Simulation summary

According to GGA-PBEsol, orthorhombic La7N2Sn3 (space group Cmmm) has a unit cell volume of 631.7 Å³, a number of atoms in the cell of 24 and a volume per atom of 26.32 Å³.
At the r²SCAN+U level, tetragonal Ge2O6V (space group P42/mnm) shows a unit cell volume (18 atoms) of 170.6 Å³.
According to GGA-PBE, rhombohedral Ge3Sn (space group R3m) has a unit cell volume (hexagonal axes) of 323.5 Å³ and a number of formula units Z of 3.
At the GGA-PBE level, Na3NbO8 (space group I-42m) shows a unit cell volume (Z = 2) of 313.2 Å³.
At the r²SCAN level, tetragonal N2PoU2 (space group I4/mmm) shows a unit cell volume of 202.1 Å³ and a number of atoms in the cell of 10.
At the PET-MAD-S 1.6 (machine-learned potential) level, rhombohedral Li6O6W (space group R-3) shows a unit cell volume (hexagonal axes) of 366.6 Å³, a number of atoms in the cell of 39 and a volume per atom of 9.399 Å³.
According to HSE, monoclinic Mg3N4SnSr (space group Cm) has a unit cell volume (18 atoms) of 253.1 Å³.
At the r²SCAN level, monoclinic C5Ta5Zr (space group C2/m) shows a unit cell volume (22 atoms) of 269.3 Å³ and a volume per atom of 12.24 Å³.
According to r²SCAN+U+rVV10, monoclinic Bi2CoCuO6 (space group C2/c) has a unit cell volume (40 atoms) of 493.6 Å³.
According to r²SCAN, antiperovskite Fe3NPd has a unit cell volume of 56.90 Å³, a number of formula units Z of 1 and a volume per atom of 11.38 Å³.
According to r²SCAN+rVV10, monoclinic BaBr8TcTl2 (space group P2/m) has a unit cell volume of 416.2 Å³ and a number of formula units Z of 1.
At the LAK level, rutile tin dioxide shows a unit cell volume of 73.97 Å³ and a number of atoms in the cell of 6.